SrMg2Cu4 in I4/mcm
functional: r2SCAN meta-GGA
energy above the convex hull: 61 meV/atom
atomization energy per atom: 3.02 eV per atom
density of states at the Fermi level: 0.44 per eV per atom
γ_bare: 7.28 mJ/(mol K²)
theoretical density: 5.02 g/cm³

BaTe₃ in P4̄2₁m
functional: r2SCAN+rVV10
vibrational contribution to the entropy at 50 K: 44.0 J/(mol K)
vibrational contribution to the entropy at 100 K: 97.2 J/(mol K)
vibrational contribution to the entropy at 200 K: 161.2 J/(mol K)
vibrational contribution to the entropy at 298 K: 200.0 J/(mol K)
vibrational contribution to the entropy at 600 K: 269.2 J/(mol K)
vibrational contribution to the entropy at 1000 K: 320.0 J/(mol K)

Al₃IrNbTa in P6₃mc
functional: PBEsol+DMFT
γ: 9.528 mJ/(mol K²)

Ti2ZnC in P63/mmc
functional: r2SCAN meta-GGA
heat capacity at constant volume (50 K): 16.8 J/(mol K)
heat capacity at constant volume (100 K): 39.2 J/(mol K)
heat capacity at constant volume (200 K): 66.8 J/(mol K)
heat capacity at constant volume (298 K): 80.4 J/(mol K)
heat capacity at constant volume (600 K): 93.6 J/(mol K)
heat capacity at constant volume (1000 K): 97.6 J/(mol K)

Ga₃Au₄YSr₂ in P4̄m2
functional: r2SCAN meta-GGA
energy above the convex hull: 92 meV/atom
atomization energy per atom: 3.67 eV per atom
density of states at the Fermi level: 0.44 per eV per atom
γ_bare: 10.3 mJ/(mol K²)
theoretical density: 9.08 g/cm³
spin-orbit-corrected formation energy per atom: -0.698 eV per atom

FeBi₂O₆ in P4₂/mnm
functional: r2SCAN meta-GGA
energy above the convex hull: 78 meV/atom
atomization energy per atom: 4.05 eV per atom
density of states at the Fermi level: 0.23 per eV per atom
γ_bare: 4.95 mJ/(mol K²)
theoretical density: 8.06 g/cm³
spin-orbit-corrected formation energy per atom: -1.022 eV per atom

Si₀.₈₇Al₀.₁₃O₁.₃₆N₀.₃₈₄ glass
functional: r2SCAN+rVV10
remark: a learned potential made the glass
vibrational entropy (300 K): 1.55 k_B per atom
ZPE: 105 meV/atom

Al₃CoSc₆ in P2₁/m
functional: r2SCAN meta-GGA
energy above the convex hull: 51 meV/atom
atomization energy per atom: 4.32 eV per atom
density of states at the Fermi level: 0.65 per eV per atom
γ_bare: 15.4 mJ/(mol K²)
theoretical density: 3.45 g/cm³

B2 AlRu in Pm3̄m, -3% uniaxial strain parallel to [111]
functional: PBEsol+DMFT
γ: 4.380 mJ/(mol K²)

Ni₃Mo₂O₁₁Te in C2/m
functional: r2SCAN+U
vibrational contribution to the entropy at 50 K: 17 J/(mol K)
vibrational contribution to the entropy at 100 K: 75 J/(mol K)
vibrational contribution to the entropy at 200 K: 209 J/(mol K)
vibrational contribution to the entropy at 298 K: 323 J/(mol K)
vibrational contribution to the entropy at 600 K: 573 J/(mol K)
vibrational contribution to the entropy at 1000 K: 779 J/(mol K)

RuMnTiHf in F4̄3m
functional: r2SCAN meta-GGA
energy above the convex hull: 110 meV/atom
atomization energy per atom: 5.54 eV per atom
density of states at the Fermi level: 0.69 per eV per atom
γ_bare: 6.56 mJ/(mol K²)
theoretical density: 10.41 g/cm³
spin-orbit-corrected formation energy per atom: -0.399 eV per atom

Nb2RuMo in P4/mmm
functional: PBEsol+DMFT
γ: 4.064 mJ/(mol K²)

WVS4 in Cm
functional: PBEsol+DMFT
γ: 7.464 mJ/(mol K²)

Fe₂Mg₂Ge₂N in C2/m, +1% (010) biaxial strain
functional: PBEsol+DMFT
γ: 13.377 mJ/(mol K²)

AlPtNb in P6̄2m
functional: PBEsol+DMFT
γ: 7.869 mJ/(mol K²)

NiMnP₄ in P2/m
functional: r2SCAN meta-GGA
energy above the convex hull: 15 meV/atom
atomization energy per atom: 3.99 eV per atom
density of states at the Fermi level: 0.10 per eV per atom
γ_bare: 1.44 mJ/(mol K²)
theoretical density: 5.02 g/cm³

Co₁₂Sc₂P₇ in P6̄
functional: r2SCAN meta-GGA
energy above the convex hull: 1 meV/atom
atomization energy per atom: 4.95 eV per atom
density of states at the Fermi level: 0.35 per eV per atom
γ_bare: 17.6 mJ/(mol K²)
theoretical density: 7.08 g/cm³

InLaSr in Pnma
functional: r2SCAN, harmonic
ratio of upper to lower edge energy of the lowest-energy phonon gap with the r2SCAN meta-GGA (taken as 1 if gapless): 1
r2SCAN ZPE: 16.2 meV/atom
r2SCAN vibrational entropy at 298 K: 146.4 J/(mol K)

Zn₃Ni₂Ba in Cmcm
functional: PBEsol+DMFT
γ: 7.692 mJ/(mol K²)

Cd₂CaSb₂ in P3̄m1
functional: r2SCAN+rVV10
vibrational contribution to the entropy at 50 K: 41.5 J/(mol K)
vibrational contribution to the entropy at 100 K: 99.5 J/(mol K)
vibrational contribution to the entropy at 200 K: 176.5 J/(mol K)
vibrational contribution to the entropy at 298 K: 224.5 J/(mol K)
vibrational contribution to the entropy at 600 K: 310.5 J/(mol K)
vibrational contribution to the entropy at 1000 K: 374.0 J/(mol K)

Mg3ZnGa2 in Ibam
functional: r2SCAN meta-GGA
energy above the convex hull: 65 meV/atom
atomization energy per atom: 2.15 eV per atom
density of states at the Fermi level: 0.30 per eV per atom
γ_bare: 4.26 mJ/(mol K²)
theoretical density: 4.02 g/cm³

Sn3GeO5 in P21
functional: r2SCAN meta-GGA
vibrational contribution to the entropy at 50 K: 33.3 J/(mol K)
vibrational contribution to the entropy at 100 K: 85.5 J/(mol K)
vibrational contribution to the entropy at 200 K: 173.7 J/(mol K)
vibrational contribution to the entropy at 298 K: 241.2 J/(mol K)
vibrational contribution to the entropy at 600 K: 380.7 J/(mol K)
vibrational contribution to the entropy at 1000 K: 491.4 J/(mol K)

Pt₂Ti₂SiGe in P4̄m2
functional: PET-OMAD-S (machine-learned potential)
α_V/3 (300 K): 7.352 ppm/°C
Grüneisen parameter at 300 K: 1.639
heat capacity at constant pressure (300 K): 137.46 J/(mol K)
entropy at 298.15 K: 172.50 J/(mol K)

Pr3Au3Sb4 in I-43d
functional: r2SCAN+rVV10
vibrational contribution to the entropy at 50 K: 73 J/(mol K)
vibrational contribution to the entropy at 100 K: 191 J/(mol K)
vibrational contribution to the entropy at 200 K: 346 J/(mol K)
vibrational contribution to the entropy at 298 K: 442 J/(mol K)
vibrational contribution to the entropy at 600 K: 614 J/(mol K)
vibrational contribution to the entropy at 1000 K: 741 J/(mol K)

AuPtTi, thin (001)-oriented layer, with a thickness of about 8 Å, orientation given in the ordered crystal's own axes
functional: PBEsol+DMFT
γ: 8.316 mJ/(mol K²)

OsRuThGe₂ in I4̄m2
functional: r2SCAN meta-GGA
energy above the convex hull: 1 meV/atom
atomization energy per atom: 6.24 eV per atom
density of states at the Fermi level: 0.46 per eV per atom
γ_bare: 5.40 mJ/(mol K²)
theoretical density: 12.12 g/cm³
spin-orbit-corrected formation energy per atom: -0.620 eV per atom

Y3Ga3Cr2O12 in Ia-3d
functional: r2SCAN+U
heat capacity at constant volume (50 K): 38 J/(mol K)
heat capacity at constant volume (100 K): 132 J/(mol K)
heat capacity at constant volume (200 K): 288 J/(mol K)
heat capacity at constant volume (298 K): 374 J/(mol K)
heat capacity at constant volume (600 K): 460 J/(mol K)
heat capacity at constant volume (1000 K): 484 J/(mol K)

La3CoAlS7 in P63
functional: r2SCAN meta-GGA
V(300 K): 23.03 A^3/atom
density at 300 K: 4.37 g/cm³
B_static: 58 GPa
bulk modulus at 0 K: 57 GPa
bulk modulus at 300 K: 55 GPa
heat capacity at constant pressure (T = 300 K): 276 J/(mol K)

Au₆Pd₅Rh in Immm
functional: r2SCAN meta-GGA
energy above the convex hull: 74 meV/atom
atomization energy per atom: 3.90 eV per atom
density of states at the Fermi level: 0.73 per eV per atom
γ_bare: 20.6 mJ/(mol K²)
theoretical density: 15.63 g/cm³
spin-orbit-corrected formation energy per atom: -0.039 eV per atom

Ni3BeZn2 in P4/mmm
functional: r2SCAN, harmonic
ratio of upper to lower edge energy of the lowest-energy phonon gap with the r2SCAN meta-GGA (taken as 1 if gapless): 1.68
r2SCAN ZPE: 44.0 meV/atom
r2SCAN vibrational entropy at 298 K: 156.0 J/(mol K)

CuNi in I4₁/amd
functional: r2SCAN meta-GGA
energy above the convex hull: 62 meV/atom
atomization energy per atom: 4.21 eV per atom
density of states at the Fermi level: 1.07 per eV per atom
γ_bare: 5.06 mJ/(mol K²)
theoretical density: 9.29 g/cm³

Ga₂CuSeS₃ in P1
functional: r2SCAN meta-GGA
energy above the convex hull: 83 meV/atom
atomization energy per atom: 3.60 eV per atom
density of states at the Fermi level: 0.49 per eV per atom
γ_bare: 7.98 mJ/(mol K²)
theoretical density: 4.23 g/cm³